Crystal & Symmetry & Case & Theory & Remark & Result \\
\hline
cubic intermetallic MnIr$_3$Ga$_4$ & Im$\bar{3}$m & - & PET-OMat-S (machine-learned potential) & not the ground state & average volume per atom 13.9 Å³ per atom \\
Ni5IrGe3 & Amm2 & - & DFT-HSE06 & - & E$_f$ -0.32 eV atom⁻¹ \\
tetragonal intermetallic BaMg$_2$Bi$_2$ & I4/mmm & - & r2SCAN+rVV10 & - & conduction-band density-of-states effective mass 0.76 m₀; conduction band effective density of states N$_c$ at 300 K 1.7e+19 per cm³; energy of the next conduction band above the lowest one 0.00 eV; effective hole mass 0.30 m₀; hole DOS effective mass 1.0 m₀; valence band effective density of states N$_v$ at 300 K 2.5e+19 per cm³ \\
tetragonal CsN3 & I4/mcm & - & DFT-r2SCAN & - & V$_{zz}$(Cs) -1.36 ×10²¹ V/m²; (V$_{xx}$ − V$_{yy}$)/V$_{zz}$ at the Cs site 0.00; abs(C$_Q$) for Cs 0.113 MHz; highest Cs NQR frequency 0.024 MHz \\
cubic Pt$_3$Al & - & ε$_{biax}$ = -0.8% in the (110) plane & DFT-HSE06 & - & average volume per atom 14.5 Å³ per atom \\
orthorhombic strontium chromium tin arsenide SrCrSnAs$_2$ & Pbcm & - & r2SCAN+rVV10 & - & net spin moment 0.00 Bohr magnetons per atom \\
trigonal intermetallic Co$_2$Pt$_7$ & P$\bar{3}$1m & - & SevenNet-0 (machine-learned potential) & without LO-TO splitting & highest optical phonon frequency at Γ 177 cm⁻¹ \\
orthorhombic intermetallic Fe$_3$Al$_2$ & Fdd2 & - & DFT-r2SCAN & - & Fermi-level DOS projected onto Fe 3d orbitals (per eV per Fe atom) 0.62; Fermi-level DOS projected onto Al 3p orbitals (per eV per Al atom) 0.17 \\